First-principles data

rock-salt CaO was studied in DFT (LDA), where its unit cell volume (8 atoms) equals 105.2 Å³ and its volume per atom equals 13.15 Å³.
Within DFT-PBEsol, ScZrRuCo (P4mm) is found to have a conventional cell volume of 63.12 Å³, a number of formula units Z of 1 and a volume per atom of 15.78 Å³.
Within RPBE, CdMnTi<sub>2</sub>O<sub>6</sub> (R3) is found to have a cell volume (hexagonal axes) of 358.3 Å³, a number of formula units Z of 3 and a volume per atom of 11.94 Å³.
SrNbNO<sub>2</sub> (P4mm) was studied in DFT (LDA), where its cell volume V (5 atoms) equals 65.75 Å³.